Calculated properties

MACE-MPA-0 (machine-learned potential) predicts that Li2 Nb1 O6 Ta1 [R3] has a unit cell volume (hexagonal axes, 30 atoms) of 329.3 Å³.
SevenNet-l3i5 (machine-learned potential) predicts that B1 Be2 F2 O3 Rb1 [R32] has a unit cell volume (hexagonal axes) of 355.9 Å³ and a number of atoms in the cell of 27.
hybrid DFT (HSE06) gives MoN2 [P-6m2] a unit cell volume of 27.73 Å³ and a number of atoms in the cell of 3.
MACE-MPA-0 (machine-learned potential) predicts that Bi1 Cs1 Nb2 O7 [P4/mmm] has a unit cell volume of 179.5 Å³ and a number of formula units Z of 1.